Computed values

## tetragonal Fe₂As (P4/nmm, No. 129)
DFT (PBE) results
unit-cell volume: 78.71 Å³
number of formula units Z: 2